First-principles data

- intermetallic Ca5LaPd6 (space group Cmmm): r2SCAN CIELAB lightness 82, CIELAB a* 1, colour coordinate b* 17, chroma C* 17
- Nb3InB2 (niobium indium boride) (space group P63/mmc): r2SCAN CIELAB lightness 74, CIELAB a* 1, colour coordinate b* -2, chroma C* 2
- Y4ScSe5 (yttrium scandium selenide) (space group I4/mmm): r2SCAN CIELAB lightness 77, CIELAB a* 6, colour coordinate b* 45, chroma C* 46
- YNbSi (yttrium niobium silicide) (space group P4/nmm): r2SCAN CIELAB lightness 76, CIELAB a* 0.00, colour coordinate b* -5, chroma C* 5
- La6SiAs2Te3 (space group C2/m): r²SCAN+rVV10 CIELAB lightness 61, CIELAB a* -5, colour coordinate b* -5, chroma C* 7
- Ru2Si (space group Cm): r2SCAN CIELAB lightness 79, CIELAB a* 3, colour coordinate b* 0.00, chroma C* 3
- BiAlS2 (space group P3m1): r²SCAN+rVV10 CIELAB lightness 68, CIELAB a* -9, colour coordinate b* -2, chroma C* 9
- Sr2Ir3AgGe4 (space group P-4m2): r2SCAN CIELAB lightness 79, CIELAB a* -1, colour coordinate b* 10, chroma C* 10
- C14 TmMg2: r2SCAN CIELAB lightness 76, CIELAB a* 4, colour coordinate b* -9, chroma C* 10
- Sc2MgIr4Ga (space group P4/mmm): r2SCAN CIELAB lightness 80, CIELAB a* 0.00, colour coordinate b* 16, chroma C* 16
- AgCuGe2Te4 (space group Fmm2): r²SCAN+rVV10 CIELAB lightness 65, CIELAB a* 2, colour coordinate b* -2, chroma C* 3
- intermetallic La2PdGa12 (space group P4/nbm): r2SCAN CIELAB lightness 81, CIELAB a* 1, colour coordinate b* -2, chroma C* 2
- intermetallic PdCu6Sn (space group P-6m2): r2SCAN CIELAB lightness 87, CIELAB a* 0.00, colour coordinate b* 8, chroma C* 9
- intermetallic PtAuBi6 (space group R-3): r²SCAN+rVV10 CIELAB lightness 87, CIELAB a* 2, colour coordinate b* 1, chroma C* 2
- intermetallic CaLaPd2In4 (space group Amm2): r2SCAN CIELAB lightness 79, CIELAB a* -2, colour coordinate b* 0.00, chroma C* 2
- BaNi2As4 (barium nickel arsenide) (space group Fddd): r2SCAN CIELAB lightness 73, CIELAB a* -1, colour coordinate b* 3, chroma C* 3
- intermetallic LaAu2Ga2 (space group P4/nmm): r2SCAN CIELAB lightness 81, CIELAB a* -5, colour coordinate b* 11, chroma C* 12
- intermetallic La2Cu3Ga2 (space group C2/m): r2SCAN CIELAB lightness 78, CIELAB a* 1, colour coordinate b* 4, chroma C* 4
- intermetallic LaIn5 (space group Immm): r2SCAN CIELAB lightness 90, CIELAB a* 0.00, colour coordinate b* 2, chroma C* 2
- intermetallic BaLaAg2 (space group P21/m): r2SCAN CIELAB lightness 76, CIELAB a* 2, colour coordinate b* 4, chroma C* 4
- intermetallic SrPdAl3 (space group I4mm): r2SCAN CIELAB lightness 84, CIELAB a* 1, colour coordinate b* 14, chroma C* 14
- intermetallic Mg8Ni2In (space group C2/m): r2SCAN CIELAB lightness 89, CIELAB a* 0.00, colour coordinate b* -1, chroma C* 1
- intermetallic La4Ir3 (space group I-43d): r2SCAN CIELAB lightness 76, CIELAB a* 1, colour coordinate b* -7, chroma C* 7
- Sr2Au4Sn3Sb (strontium gold tin antimonide) (space group P-4m2): r2SCAN CIELAB lightness 77, CIELAB a* 0.00, colour coordinate b* 5, chroma C* 5